DFT results

Q: What does r2SCAN+rVV10 give for TiN(100) on a hexagonal CdS(10-10) substrate (remark: this method failed a lab check: work of separation)?
A: The W_sep is 0.674 J/m^2.

Q: What does DFT-HSE06 give for tetragonal Y₂AuCu (space group P4/mmm)?
A: The lowest zone-center optical phonon frequency (negative if imaginary) is 30.74 cm-1.

Task: estimate the DFT-r2SCAN result for Hf2V3Mn (space group R-3m).
Answer: Vzz(Hf) 0.23 ×10²¹ V/m², EFG asymmetry (Hf) 0.00, size of the Hf NMR quadrupolar coupling CQ 18.8 MHz, highest-frequency Hf NQR line 4.04 MHz, Vzz(V) -0.88 ×10²¹ V/m² and EFG asymmetry (V) 0.35

Q: What does DFT-r2SCAN give for Nb3Ir on Cd2SeTe(001)?
A: The interface energy E_int is 0.80 J/m^2.

Q: What does PBEsol+DMFT give for trigonal NiAuAgIn₂ (space group P3m1)?
A: The highest long-lived on-site d-electron moment in the paramagnetic (PM) phase is 0.116 μ_B, the largest instantaneous d-shell moment m_inst is 0.977 μ_B and the quasiparticle mass enhancement is 1.275.

Q: What does r2SCAN+rVV10 give for triclinic C₂H₉N₅O₇ (space group P-1)?
A: The stiffness matrix element C11 is 37.4 GPa, the stiffness matrix element C12 is 25.0 GPa, the stiffness matrix element C13 is 20.2 GPa, the stiffness matrix element C22 is 42.6 GPa, the stiffness matrix element C23 is 24.5 GPa and the stiffness matrix element C33 is 54.4 GPa.

Q: What does DFT-r2SCAN give for YbPtIn (space group P-62m)?
A: The maximum ρλ over the transport axes is 21.9 ×10⁻¹⁶ Ω m².

Task: estimate the a photodiode's simulation (drift-diffusion, with HSE06's gap and carriers and r2SCAN+rVV10's spectrum) result for hexagonal Sr₃SbN (space group P6₃/mmc).
Answer: bandwidth-efficiency product (BEP) 0.00 GHz and quantum efficiency η at λ = 980 nm 0.00 %

Q: What does DFT-r2SCAN give for rhombohedral Sr₂RhAl₂ (space group R-3m)?
A: The partial DOS of Sr 4d states at EF per eV and Sr atom is 0.42, the partial DOS of Rh 4d states at EF per eV and Rh atom is 0.28 and the partial DOS of Al 3p states at EF per eV and Al atom is 0.29.

Task: estimate the DFT-r2SCAN result for monoclinic TlAgMoO₅ (space group C2/c).
Answer: energy above the ground-state hull 43 meV per atom, cohesive energy Ec 4.40 eV atom⁻¹, D_calc 6.38 g/cc and formation energy with SOC -1.288 eV atom⁻¹

Task: estimate the DFT (LDA) result for HfCd (space group P4/nmm).
Answer: N(E) within ~0.2 eV of EF 0.614 states/eV per atom and average vF 4.425 10⁵ m/s

Q: What does DFT-r2SCAN give for cubic Zr₂TcRu (space group Fm-3m)?
A: The D_calc is 9.10 g/cc, the energy relative to the most stable decomposition products is -11 meV per atom, the cohesive energy Ec is 6.58 eV atom⁻¹ and the electronic density of states at the Fermi level N(EF) is 0.41 per eV per atom.